When face-centered cubic ruthenium is calculated with SCAN, the volume of the unit cell (4 atoms) is 52.67 Å³.